Formula; Case; Method; Remark; Lowest stable charge [e]
alpha-GaN; indium-on-gallium substitution next to fluorine at an interstitial site; HSE06; "In_Ga–F_i can rearrange into a lower defect; shallow levels aren't counted"; -1